Computed values

Formula  Space group  Method  Remark  Magnetic moment [μB per formula unit]
Co3Ti2Si  P6_3/mmc, No. 194  PBEsol  -  0.00
CrRu11AlGe11  P3  r2SCAN  the magnetic order is undecided  2.90
monoclinic Cu2GeS3  Cc, No. 9  HSE06  -  0.00
Mo4Be3ZnN8  Cm, No. 8  PBEsol  -  0.00
CdCuCe  P-62m, No. 189  HSE06  doubtful  1.21
Er2SbO2  I4/mmm, No. 139  r2SCAN  another spin order may be lower  5.91
PbAuBa  P-62m, No. 189  PBE  -  0.00
WLa2O5  P2/m, No. 10  r2SCAN  -  0.00
Mn3N  P6_322, No. 182  r2SCAN  other calculations of this phase find no net moment  9.23
Ca2Ge3O8  C2/m  r2SCAN  -  0.00
ZnNi12O14H8F6  C2/m, No. 12  r²SCAN+U  the magnetic order is undecided  8.00
PtNi3V2  Pmm2, No. 25  r2SCAN  -  0.00
Ir3FeRu  C2/m, No. 12  TM  other calculations of this phase find no net moment  2.36
rock-salt LaP  -  r²SCAN+rVV10  -  0.00
AlIn7P8  F-43m, No. 216  r2SCAN  -  0.00
BiFeLa3  P6_3/mmc, No. 194  r²SCAN+rVV10  -  0.00
NiTh  Pnma, No. 62  r2SCAN  -  0.1
Mn2LiO4  Pmn2_1, No. 31  r²SCAN+U  -  7.0
AuPb2  Pnma  r2SCAN  -  0.00
Al2Ru2Ca2B  I4/mmm, No. 139  PBEsol  -  0.00
Cr5Ge3  I4/mcm, No. 140  RPBE  in its own antiferromagnetic order  0.00
CuSi2O5  Imm2, No. 44  r²SCAN+D4  -  0.00
RuSr2IO6  P-1, No. 2  r²SCAN+rVV10  -  0.00
Mn2MgGeO6  R3, No. 146  HSE06  another spin order may be lower  2.0
InGaTi5Sb7  R3m  TASK  another spin order may be lower  5.23
FeCu3S4  I-42m, No. 121  r2SCAN  -  3.03
Ti2PdAg  Fm-3m  r2SCAN  another spin order may be lower  2.52
N2H8RuCl6  Fm-3m, No. 225  r²SCAN+rVV10  -  2.00
AlTaZr2C2  P6_3/mmc, No. 194  r2SCAN  -  0.00
MoSnCl4  P2/m, No. 10  WC  another spin order may be lower  2.21
GaSbTe  Pnma, No. 62  rev-vdW-DF2  -  0.00
Fe2CdSr2BaO6  Cm, No. 8  vdW-DF-cx  another spin order may be lower  6.20